Simulation summary

| Compound | Symmetry | System | Theory | Remark | Result |
|---|---|---|---|---|---|
| AlAs1−xPx (x = 0.375)–Ge heterointerface, pseudomorphic on Ge(110) | - | - | HSE06+SOC | - | VBM of AlAs0.625P0.375 relative to Ge -1.384 eV; calculated energy gap of AlAs0.625P0.375 1.987 eV; calculated energy gap of Ge 0.716 eV |
| Sr2CuPd3P4 | No. 115 | +3% biaxial strain in the (001) plane | DFT-PBEsol | - | avg. in-plane stress (+ = tension) 4.044 GPa |
| Ru2InGe | No. 123 | - | DFT-r2SCAN | - | C11 350 GPa; C12 115 GPa; C13 141 GPa; C33 301 GPa; C44 52.3 GPa; C66 69.8 GPa |
| BaCo6As2 | P4/mmm | - | PBEsol+DMFT | - | largest long-lived d-shell local moment in the paramagnetic state 1.097 Bohr magnetons; highest instantaneous on-site magnetic moment of the d electrons 1.661 Bohr magnetons; quasiparticle mass renormalisation 2.415 |
| Sc2MnPd9 | No. 123 | - | DFT-r2SCAN | - | C11 202 GPa; C12 137 GPa; C13 137 GPa; C33 200 GPa; C44 85.7 GPa; C66 86.6 GPa |
| interface between Sc0.7Ti0.3O1.65 and 4H-SiC | - | - | DFT-r2SCAN | a learned potential made the glass | insulator density 3.529 g/cm^3; electronic dielectric constant of the gate insulator 4.271 |
| (01-12) Hf3TaC4 surface | No. 166 | outermost layer a half-occupied layer of C, subsurface a half-occupied layer of Hf, a half-occupied layer of C and HfTa | DFT-r2SCAN | - | work function φ 4.63 eV |
| Hf3CuO | No. 63 | - | DFT-r2SCAN | - | density of states at the Fermi level 0.77 per eV per atom |